Computed values

At the GGA-PBEsol level, SnSiS4 (I-4) (remark: doubtful) shows a lattice thermal conductivity along the c axis at 300 K of 4.431 W/(m K).
According to r²SCAN, ScRuGe (P-62m) has a reflectance (450 nm) of 49 %, a reflectance (550 nm) of 45 %, a reflectance (633 nm) of 54 % and a reflectance (650 nm) of 55 %.
At the r²SCAN level, the (10-1) surface of Ca2ZrTiGe2O10 (P-1) (ending in Ca over O and, on the other side, ending in O over Ti) shows a mean surface energy of 1.06 J/m², a filled surface states above valence top of 0.67 eV and a mean tensile surface stress averaged over directions of 0.3 N/m.
According to r²SCAN, intermetallic Sr$_{3}$Ag$_{2}$Sn$_{4}$ (#12) has a formation energy of -0.57 eV/atom.
At the r²SCAN level, Mg2Rh5PtB2 (P4/mbm) shows a volume of 13.2 Å³/atom.
At the r²SCAN level, intermetallic Pd$_{3}$Sn$_{2}$ (#72) shows a states at Fermi level with spin-orbit coupling of 0.41 per eV per atom.
At the r²SCAN level, the (10-12) facet of nickel zirconium antimonide (Ni$_{2}$ZrSb) (#194) (outermost layer Ni, subsurface NiZr) shows a work function of 3.92 eV.
According to MS0, Hf2CrMn3 (R-3m) (remark: doubtful) has a magnetic moment of 0.52 μB/atom.
At the r²SCAN level, a dilute Cu solute in B2 RhAl (Pm-3m) (remark: it replaces Al) shows a heat of solution at saturation of -0.42 eV and a change of volume of -1.6 Å³ per solute atom.
According to r²SCAN, calcium iridium platinum silicide (Ca$_{2}$Ir$_{3}$PtSi$_{4}$) (#115) has a mean Bader basin volume (Ca) of 12.4 Å³, a mean Bader basin volume (Ir) of 25.1 Å³, a mean Bader basin volume (Pt) of 22.1 Å³ and a mean Bader basin volume (Si) of 11.5 Å³.
At the r²SCAN+rVV10 level, C2H5NaO6P2Zn (P21/c) shows a quadrupole coupling size (Zn) of 7.31 MHz and a highest NQR line (Zn) of 2.06 MHz.
At the r²SCAN with HSE06 band edges level, an O interstitial (O$_{i}$) in α-AgGaO$_{2}$ (chemical potentials set by the host's decomposition products) shows a formation energy with Fermi level at valence band top (charge 0) of 3.16 eV, a formation energy with Fermi level at valence band top (charge -1) of 5.04 eV and a formation energy with Fermi level at valence band top (charge -2) of 7.15 eV.
At the r²SCAN level, SrPa(BO$_{3}$)$_{2}$ (#148) shows a nearest neighbours (B–O) of 1.38 Å, a nearest neighbours (Pa–O) of 2.29 Å and a nearest neighbours (Sr–O) of 2.55 Å.
According to r²SCAN+rVV10, cesium potassium aluminum antimonide (Cs$_{6}$K$_{3}$AlSb$_{4}$) (#194) has a rms displacement along one axis at 298 K (Cs) of 0.175 Å, a rms displacement along one axis at 298 K (K) of 0.170 Å, a rms displacement along one axis at 298 K (Al) of 0.130 Å and a rms displacement along one axis at 298 K (Sb) of 0.144 Å.
At the r²SCAN level, Ti3MnFe4 (P4/mmm) shows a unscreened plasma energy of free electrons of 3.96 eV, a least unscreened plasma energy over polarisations of 3.31 eV, a lowest plasmon of 15.04 eV, a sunlight absorbed by an opaque piece of 43 %, a daylight through a 10 nm film of 26 % and a width of hyperbolic range of 0.00 eV.
According to r²SCAN+rVV10, BaSb2 (P21/m) has a colour CIELAB (L*) of 71, a colour CIELAB (a*) of 1, a colour CIELAB (b*) of -3 and a colour CIELAB (C*) of 3.